Calculated properties

Formula; Symmetry; Case; Method; Remark; Result
AlCaSrZn; No. 216; -; r²SCAN; -; "reflectivity at 450 nm 64 %; reflectivity at 550 nm 59 %; reflectivity at 633 nm 52 %; reflectivity at 650 nm 51 %"
LaCN2Br; P21/m; on the lattice of LaCN2Cl; HSE06+BSE; doubtful; "lowest direct exciton binding energy 0.749 eV; optical gap (lowest bright exciton) 4.179 eV; n_BSE(589 nm) 2.281"
Fe2NiPt; I4/mmm; -; r²SCAN; -; ΔEf -0.2 eV atom⁻¹
Si2S3; Pnma; -; r2SCAN+rVV10; -; "density ρ 2.58 g/cm^3; decomposition energy (negative if stable) 261 meV per atom; cohesive energy Ec 4.19 eV atom⁻¹"